Simulation summary

1. GaMoTi$_2$ (space group Fm$\bar{3}$m): GGA-PBEsol conventional cell volume (16 atoms) 243.6 Å³
2. Fe5V3O12 (space group C2): r2SCAN+U conventional cell volume (Z = 2) 435.6 Å³